Calculations on tetragonal NiZn8 (I4/mmm) with r²SCAN yield a formation energy per atom of -0.05 eV per atom. Calculations on rhombohedral LaGaO3 (R-3c) (+5.4% [0001]/[1-100] shear strain) with WC yield a hole conductivity effective mass (directional harmonic mean) of 1.250 m_0. Calculations on rhombohedral Ag3PO4 (R3c) with r²SCAN yield an average phonon frequency of the Ag atoms of 82 cm⁻¹, an average phonon frequency of the P atoms of 598 cm⁻¹ and an average phonon frequency of the O atoms of 465 cm⁻¹. With r²SCAN+rVV10, we obtain for tetragonal AgZnTe2 (I-42d) an elastic shear modulus of 4.8 GPa, an E-modulus of 14.0 GPa, a negative ratio of transverse to axial strain of 0.45, a mass density of 6.09 g cm⁻³, an inverse volume compressibility of 50.1 GPa and a universal anisotropy index (5G_V/G_R + K_V/K_R − 6) of 7.3. Calculations on TlSmTe2 (R-3m) with r²SCAN+rVV10 yield a B/G of 1.65, a P-wave velocity V_P of 2.96 km s⁻¹, a shear-wave speed c_s of 1.72 km s⁻¹, an average acoustic velocity of 1.90 km s⁻¹, a T_D of 173 K and a minimum lattice thermal conductivity κ_min of 0.33 W/mK. With optPBE-vdW, we obtain for tetragonal Li2GaAlSe4 (I-42m) an average volume per atom of 23.7 Å3/atom. With HSEsol, we obtain for Y3AgAuIn (I4/mmm) a calculated E_gap of 0.00 eV. With r²SCAN, we obtain for monoclinic Cu3Nb(PO4)4 (Pm) a nearest-neighbour P–O distance of 1.48 Å, a nearest-neighbour Cu–O distance of 1.84 Å and a nearest-neighbour Nb–O distance of 1.86 Å. With HSE06, we obtain for Rb2CdCrCl6 (I4/mmm) a calculated minimum direct band gap of 2.35 eV. With r²SCAN+rVV10, we obtain for tetragonal ReTeSCl4 (I-4) a calculated minimum direct band gap of 2.64 eV and a calculated SOC-corrected band gap of 2.39 eV. Calculations on orthorhombic Ca2Pd2Si(111) surface (Fdd2) (terminated by a half layer of CaPd over Ca) with r²SCAN yield a work function φ of 2.62 eV. Calculations on hexagonal Ca2CuZn2As3 (P63/mmc) with r²SCAN yield a mean Bader atomic volume of calcium of 13.8 Å3, a mean Bader atomic volume of copper of 16.9 Å3, a mean Bader atomic volume of zinc of 15.2 Å3 and a mean Bader atomic volume of arsenic of 29.6 Å3. With HSE03, we obtain for a (101)-oriented slab of Ta3WRu2 (roughly 9 Å in thickness, corresponding to a {310} face of the cubic parent) a calculated E_gap of 0.00 eV. Calculations on orthorhombic BaSrSnGe (Amm2) with r²SCAN yield an elastic shear modulus of 22.5 GPa, an E-modulus of 55.4 GPa, a negative ratio of transverse to axial strain of 0.23, a mass density of 5.03 g cm⁻³, an inverse volume compressibility of 34.0 GPa and a universal anisotropy index (5G_V/G_R + K_V/K_R − 6) of 0.44. Calculations on YbSn (P4/mmm) with r²SCAN yield a colour parameter L* of 77, an a* value of 0.00, a color parameter b* of 0.00 and a C* (CIELAB color) of 1. With r²SCAN shifted to the HSE06 gap, we obtain for monoclinic Ba2MgF6 (P21/c) a direct optical absorption onset E_onset at 1 μm⁻¹ of 9.25 eV, a calculated onset energy in excess of the band gap E_g of 0.15 eV, a direct optical absorption onset E_onset at 10 μm⁻¹ of 9.93 eV, a coefficient of direct absorption for 589 nm light of 0.00 per μm and an ideal solar cell efficiency η (thickness L = 0.5 μm, direct absorption) of 0.0 %. With AMSET without the carriers' screening of phonons (r²SCAN's bands fitted to HSE06's, with spin-orbit coupling), we obtain for tetragonal Cd5OS4 (I-4) (temperature: 600, bands: hse06, carriers: electrons, doping: 19) a Seebeck coefficient calculated with AMSET at 600 K and an electron concentration of 10¹⁹ cm⁻³ of -171 μV/K, a maximum n-type power factor at 600 K (AMSET) of 3.4 μW/(cm K²), an AMSET-calculated best-axis power factor (PF) at 600 K, maximized over electron concentration of 3.4 μW/(cm K²), an AMSET n-type PF_best/PF_worst at 600 K and the optimal doping for the best axis of 1.0 and a peak n-type ZT at 600 K with an assumed lattice thermal conductivity of 0.17. With r²SCAN with HSE06 band edges, we obtain for the Cu_i defect in orthorhombic Nb2O2(SO4)3 (Pna21) (remark: further charges may be stable) a trap level E_t − E_v (2+/3+) of 0.30 eV, a trap depth E_c − E_t (2+/3+) of 4.45 eV, a trap level E_t − E_v (+/2+) of 2.36 eV and a trap depth E_c − E_t (+/2+) of 2.39 eV. With r²SCAN, we obtain for CaCu2Ge (P63/mmc) a volume-normalized absorption cross section of a small nanosphere in water (400–700 nm) of 24 μm²/μm³ and a volume-normalized absorption cross section of a small nanosphere in water (700–1350 nm) of 5.8 μm²/μm³. Calculations on CuTaVS4 (Imma) with r²SCAN yield a centre of gravity of the occupied S 3p states with respect to the Fermi energy of -4.15 eV. Calculations on NbCoGe (Pnma) with r²SCAN yield an average volume per atom of 14.0 Å3/atom. With r²SCAN+rVV10, we obtain for tetragonal Ag2CdGeTe4 (I-4) a √⟨u²⟩ per Cartesian component for Ag at 0 K of 0.055 Å, a √⟨u²⟩ per Cartesian component for Cd at 0 K of 0.050 Å, a √⟨u²⟩ per Cartesian component for Ge at 0 K of 0.045 Å and a √⟨u²⟩ per Cartesian component for Te at 0 K of 0.044 Å. With revPBE, we obtain for zircon-type YbVO4 a net magnetic moment μ of 0.17 μB/atom. With r²SCAN, we obtain for tetragonal Ti5MoPt4 (P4/mmm) a bulk resistivity times mean free path along the axis where the product is largest of 20.1 ×10⁻¹⁶ Ω m². Calculations on Ag on Si(001) with r²SCAN yield an interface energy of 0.94 J/m². Calculations on Pb2SnSTe2 (P3m1) (+0.8% biaxial strain in the (0001) plane) with LDA yield an average volume per atom of 29.3 Å3/atom. Calculations on the K_i defect in scheelite-type KTcO4 (I41/a) with r²SCAN with HSE06 band edges (remark: further charges may be stable) yield a trap level E_t − E_v (0/+) of 3.05 eV and a trap depth E_c − E_t (0/+) of 1.72 eV. Calculations on tetragonal K2CdO2 (I4/mmm) with PBEsol yield an average electron effective mass of 0.69 m_0. Calculations on the Zr_Y defect in orthorhombic Ba2Y(CO3)2F3 (Pbcn) with r²SCAN with HSE06 band edges yield a zero-phonon line energy E_ZPL for capture of a hole by the defect with charge 0 of 5.31 eV, a relaxation energy E_rel (hole capture, initial charge 0) of 1.49 eV, a mean phonon energy ħω for hole capture at q = 0 of 63 meV, a S (Huang–Rhys, lower bound) for h⁺ capture at q = 0 of 23.5, a classical activation barrier to radiationless hole capture at a centre of charge 0 of 2.45 eV and an emission maximum assuming radiative hole capture by a center of charge 0 of 3.82 eV. With r²SCAN+rVV10, we obtain for monoclinic C12H10N2O4SZn (C2/c) an average electron effective mass of 8.40 m_0. With r²SCAN+rVV10, we obtain for monoclinic TlCrGeSe3 (P21/m) a mean Cr spin magnetic moment including the spin polarization it induces of 3 μB. With PBEsol+DMFT at 600 K with a fixed double counting, we obtain for orthorhombic La4NiAu3 (Pmm2) a magnetic-ion share of the DMFT DOS at the gap edge where that share is smaller (0 if gapless or if a wide band sets the gap) of 0.00 %.